Computed values

crystal	space group	system	expt.	theory	remark	work function φ [eV]
(110)-oriented CaNa8 surface	No. 139	-	-	DFT (r2SCAN)	-	2.80
(110)-oriented Ga5VTi4 surface	No. 123	7.7 Å film	-	r2SCAN+D3(BJ)-ATM	-	4.12
(10-13)-oriented AuSrAs surface	No. 194	-	-	DFT (r2SCAN)	-	2.80
Au2TiAl	Fm-3m	(111) surface, ending in Al over Au	-	DFT (r2SCAN)	-	4.57
(100)-oriented GaPdSc surface	No. 62	outermost layer Sc, subsurface Ga	-	DFT (r2SCAN)	-	2.92
(100)-oriented CoMoW2B3 surface	No. 63	outermost layer CoMoW2B3, subsurface CoMoW2B3	-	DFT (r2SCAN)	-	4.54
(11-20)-oriented Zn6NiIrBa2 surface	No. 166	13.2 Å film	-	vdW-DF3-opt1	-	3.37
(110)-oriented In4Sr4Ba5 surface	No. 87	outermost layer Ba, subsurface In	-	DFT (r2SCAN)	-	2.32
Pd4Sb	C2/m	(221) surface	-	DFT (r2SCAN)	-	4.81
(0001)-oriented Sc4As3Te surface	No. 194	outermost layer half a plane of Te, subsurface Sc	-	DFT (r2SCAN)	-	4.50
Cu2GeTe2S	Imm2	(010) surface	-	r2SCAN+rVV10	-	4.93
ScCa2O3	-	(001)-oriented slab, about 10 Å thick ({110} on the underlying cubic axes), with Sr for the outermost Ca	-	DFT-PBEsol	-	3.13
Ta5Mo	Cmmm	(010) surface, 20.8 Å film	-	DFT-PBEsol	-	4.85
(110)-oriented YCaS2 surface	No. 123	5.5 Å film	-	DFT (LDA)	doubtful	2.60
SrAg2GeSi	I4mm	(001) surface, ending in half a plane of Ge over Sr	-	DFT (r2SCAN)	-	3.67
InCu3Au4Sn4	C2/m	(100) surface, 6.6 Å film	-	DFT (r2SCAN)	doubtful: the k-mesh, or the interpolation on it, may be too coarse	4.34
(114)-oriented Pd12Mn3Ta surface	No. 123	-	-	DFT (r2SCAN)	-	4.76
(10-11)-oriented InBiTe2 surface	No. 166	outermost layer In, subsurface Te	-	r2SCAN+rVV10	-	3.98
ThZrBi	I4/mmm	(001) surface	-	r2SCAN+rVV10	-	2.67
(110)-oriented gamma-Ni surface	-	outermost layer half a plane of Ni, subsurface Ni	work function 5.04 eV (fcc, single crystal, (110) face, photoemission)	DFT (r2SCAN)	-	4.45
ScPd	Pm-3m	(110) surface	-	r2SCAN+rVV10	-	3.70
(010)-oriented Co2FeScSb2 surface	No. 31	8.2 Å film	-	BEEF-vdW	-	4.03
CaCu4Al8	I4/mmm	(110) surface, ending in CaCu2 over 2 Al	-	DFT (r2SCAN)	-	2.96
ZrFe2Zn20	Fd-3m	(111) surface, ending in Zr over 3 Zn	-	DFT (r2SCAN)	-	4.02